{"formula": "NaAu(IO₃)₄", "sg": "No. 1", "case": "electron transport", "xc": "r2SCAN with spin–orbit coupling", "Seebeck coefficient at 600 K (doping 1e+18 per cm³) [μV/K]": -757, "Seebeck coefficient at 600 K (doping 1e+19 per cm³) [μV/K]": -558, "Seebeck coefficient at 600 K (doping 1e+20 per cm³) [μV/K]": -359, "Seebeck coefficient at 600 K (doping 1e+21 per cm³) [μV/K]": -153}
{"formula": "Li6OsN4", "sg": "P42/nmc", "xc": "r²SCAN", "largest spin moment within a sphere [μB]": 0.63}